Ho2Co2Al (Immm) was studied in r2SCAN, where its energy above hull equals 4 meV/atom, its states at Fermi level equals 0.71 per eV per atom, its unenhanced Sommerfeld coefficient equals 8.35 mJ/(mol K²), its density equals 8.64 g/cm³ and its net moment without 4f moments equals 0.00 μB per formula unit.
Bi2In (I4/mmm, tetragonal) was studied in r2SCAN+rVV10, where its energy above hull equals 136 meV/atom, its cohesive energy equals 2.47 eV/atom, its states at Fermi level equals 0.42 per eV per atom, its unenhanced Sommerfeld coefficient equals 3.00 mJ/(mol K²), its density equals 9.72 g/cm³ and its formation energy with spin-orbit coupling equals 0.098 eV/atom.
HfPd2Sb (P63/mmc, hexagonal) was studied in r2SCAN, where its energy above hull equals 131 meV/atom, its cohesive energy equals 4.92 eV/atom, its states at Fermi level equals 0.55 per eV per atom, its unenhanced Sommerfeld coefficient equals 5.16 mJ/(mol K²), its density equals 11.53 g/cm³ and its formation energy with spin-orbit coupling equals -0.640 eV/atom.
Within r2SCAN, Ag5SbS6 (C2/m, monoclinic) is found to have an energy above hull of 38 meV/atom, a cohesive energy of 3.01 eV/atom, a states at Fermi level of 0.44 per eV per atom, an unenhanced Sommerfeld coefficient of 12.5 mJ/(mol K²), a density of 6.09 g/cm³ and a formation energy with spin-orbit coupling of -0.123 eV/atom.
U2Mo (Fmmm) was studied in r2SCAN, where its energy above hull equals 88 meV/atom, its cohesive energy equals 5.43 eV/atom, its states at Fermi level equals 1.53 per eV per atom, its unenhanced Sommerfeld coefficient equals 10.80 mJ/(mol K²), its density equals 16.81 g/cm³ and its formation energy with spin-orbit coupling equals 0.052 eV/atom.
CeGdNi2As2 (P-3m1) was studied in r2SCAN, where its energy above hull equals 26 meV/atom, its cohesive energy equals 4.98 eV/atom, its states at Fermi level equals 0.49 per eV per atom, its unenhanced Sommerfeld coefficient equals 6.96 mJ/(mol K²) and its density equals 8.23 g/cm³.
Ir2Pt3 (R-3m) was studied in r2SCAN, where its energy above hull equals 15 meV/atom, its cohesive energy equals 6.24 eV/atom, its states at Fermi level equals 1.23 per eV per atom, its unenhanced Sommerfeld coefficient equals 14.55 mJ/(mol K²), its density equals 21.67 g/cm³ and its formation energy with spin-orbit coupling equals 0.018 eV/atom.
Pd7W (I4/mmm, tetragonal) was studied in r2SCAN, where its energy above hull equals 48 meV/atom, its cohesive energy equals 4.64 eV/atom, its states at Fermi level equals 0.74 per eV per atom, its unenhanced Sommerfeld coefficient equals 13.84 mJ/(mol K²), its density equals 12.94 g/cm³ and its formation energy with spin-orbit coupling equals -0.055 eV/atom.
Ga4PtIr3 (P4/mmm, tetragonal) was studied in r2SCAN, where its energy above hull equals 49 meV/atom, its cohesive energy equals 5.26 eV/atom, its states at Fermi level equals 0.22 per eV per atom, its unenhanced Sommerfeld coefficient equals 4.08 mJ/(mol K²), its density equals 15.42 g/cm³ and its formation energy with spin-orbit coupling equals -0.429 eV/atom.
Within r2SCAN, SnGa2Ca8 (C2/m, monoclinic) is found to have an energy above hull of 30 meV/atom, a cohesive energy of 2.74 eV/atom, a states at Fermi level of 0.40 per eV per atom, an unenhanced Sommerfeld coefficient of 10.3 mJ/(mol K²), a density of 2.77 g/cm³ and a formation energy with spin-orbit coupling of -0.413 eV/atom.
Within r2SCAN, TaGe (P213, cubic) is found to have an energy above hull of 18 meV/atom, a cohesive energy of 6.23 eV/atom, a states at Fermi level of 0.31 per eV per atom, an unenhanced Sommerfeld coefficient of 1.46 mJ/(mol K²), a density of 12.63 g/cm³ and a formation energy with spin-orbit coupling of -0.325 eV/atom.
In3Sc5 (Cmmm, orthorhombic) was studied in r2SCAN, where its energy above hull equals 59 meV/atom, its cohesive energy equals 3.85 eV/atom, its states at Fermi level equals 0.63 per eV per atom, its unenhanced Sommerfeld coefficient equals 11.92 mJ/(mol K²) and its density equals 5.14 g/cm³.